When NbTi3Si4 (Pm) is calculated with DFT (r2SCAN), the unit-cell volume is 119.0 Å³ and the number of atoms in the cell is 8.
We ran DFT (LDA) on ordered Zr0.4Ti0.6N (R-3m) and found that its volume of the unit cell (hexagonal axes) is 302.7 Å³ and its number of atoms in the cell is 30.
When Ag2GeTe3 (Imm2) is calculated with r2SCAN+rVV10, the cell volume (12 atoms) is 369.4 Å³.
When Mg3La3RuPd2 (P-62m) is calculated with DFT (PBEsol), the volume of the conventional unit cell (9 atoms) is 204.4 Å³.